compound, symmetry, theory, result
monoclinic FrKSnS3 (francium potassium tin sulfide), C2/m, r²SCAN+rVV10, unit-cell volume (Z = 4) 794.9 Å³
hexagonal CoP6Te2, P-62m, DFT (PBE), volume of the unit cell 193.9 Å³; number of atoms in the cell 9; volume per atom 21.55 Å³